compound, space group, theory, remark, result
TiTaC₂, R3̄m, PET-OMAD-S (machine-learned potential), -, "volume of the conventional unit cell (hexagonal axes, Z = 3) 125.0 Å³"
RuAgBi₂O₆, R3, r2SCAN, doubtful, "volume of the conventional unit cell (hexagonal axes, 30 atoms) 419.2 Å³; volume per atom 13.97 Å³"
PbSnS₃, Pnma, PET-OMat-S (machine-learned potential), -, volume of the conventional unit cell 503.8 Å³; number of formula units Z 4
MgZn2O3, P3m1, PET-OMat-S (machine-learned potential), -, volume of the conventional unit cell (Z = 1) 74.04 Å³; volume per atom 12.34 Å³
CaCdZn, Ima2, PET-OMAD-S (machine-learned potential), -, volume of the conventional unit cell (Z = 4) 272.4 Å³; volume per atom 22.70 Å³
SrCuAgGeS3Se, P1, PBEsol, -, volume of the conventional unit cell 169.5 Å³; number of formula units Z 1; volume per atom 21.19 Å³
KCo₅S₈, C2/m, r2SCAN, -, volume of the conventional unit cell (Z = 2) 451.6 Å³; volume per atom 16.13 Å³
Rb2KMnCl6, P21/c, r²SCAN+U+rVV10, -, volume of the conventional unit cell (Z = 2) 580.6 Å³
YZn3Sb3, P63/mmc, SevenNet-0 (machine-learned potential), -, volume of the conventional unit cell (Z = 2) 376.4 Å³; volume per atom 26.89 Å³
W₃VS₈, Imm2, GFN1-xTB (tight binding), -, volume of the conventional unit cell (24 atoms) 396.7 Å³
CsGeClI₂, Pmmm, PBE, -, volume of the conventional unit cell (Z = 1) 195.6 Å³
HfSi4C3Ge2, I-4m2, PBE, -, volume of the conventional unit cell (Z = 2) 306.6 Å³